Calculations on the Ti(10-10)/ML ZrSe2 junction with r2SCAN+rVV10 with HSE06 band edges (remark: the sheet didn't stay whole; this method failed a lab check: a barrier's change between two contacts, against spectra) yield an n-type SBH of 0.561 eV and a p-type SBH of 0.482 eV. With r2SCAN with HSE06 band edges, we obtain for the interface between TaNi2 and In2AsP(001) (remark: this method failed its lab check) an n-type SBH of -0.06 eV and a p-type SBH of 0.81 eV. Calculations on a P-3m1 Sc2C(10-10) contact to Fm-3m CaO(100), fit 2 with r2SCAN+rVV10 with HSE06 band edges (remark: this method failed a lab check: a barrier's change between two metals on one substrate) yield an n-type SBH of 0.934 eV and a p-type SBH of 4.38 eV. With r2SCAN+rVV10 with HSE06 band edges, we obtain for a Pnma Ni2Si(001) contact to Fm-3m BaSe(100) (remark: this method failed a lab check: a barrier's change between two metals on one substrate) an n-type SBH of 0.901 eV and a p-type SBH of 1.77 eV. Calculations on the interface between Hf3Ge2 and AlP(001) with r2SCAN with HSE06 band edges (remark: this method failed its lab check) yield an n-type SBH of 0.50 eV and a p-type SBH of 1.76 eV. With r2SCAN+rVV10 with HSE06 band edges, we obtain for Ru(0001) in contact with MgF2(100) an n-type SBH of 3.23 eV. Calculations on a P6_3/mmc PtSb(10-10) contact to P2_1/c HfO2(10-1) with r2SCAN+rVV10 with HSE06 band edges (remark: this method failed a lab check: a barrier's change between two metals on one substrate) yield an n-type SBH of 2.73 eV and a p-type SBH of 2.93 eV. With r2SCAN+rVV10 with HSE06 band edges, we obtain for P63/mmc Hf(10-11) on I-42d CuAlS2(101) (remark: this method failed a lab check: a barrier's change between two metals on one substrate) an n-type SBH of 1.20 eV and a p-type SBH of 1.93 eV. Calculations on Rh(111) in contact with SnO2(101) with r2SCAN+rVV10 with HSE06 band edges yield an n-type SBH of 0.29 eV. Calculations on a Fm-3m Al(110) contact to R-3m NaHF2(01-12) with r2SCAN+rVV10 with HSE06 band edges (remark: this method failed a lab check: a barrier's change between two metals on one substrate) yield an n-type SBH of 2.15 eV and a p-type SBH of 7.26 eV. With r2SCAN+rVV10 with HSE06 band edges, we obtain for a Fm-3m TiN(100) contact to I4_1/amd LuPO4(110) (remark: this method failed a lab check: a barrier's change between two metals on one substrate) an n-type SBH of 2.40 eV and a p-type SBH of 5.89 eV. With r2SCAN with HSE06 band edges, we obtain for the interface between Ho and Cd2SeTe(001) (remark: this method failed a lab check: a barrier's change between two contacts on one III–V crystal; this method failed a lab check: a barrier's change between two nitrides or other such compounds on Si or Ge; 4f levels left out) an n-type SBH of -0.409 eV and a p-type SBH of 1.51 eV.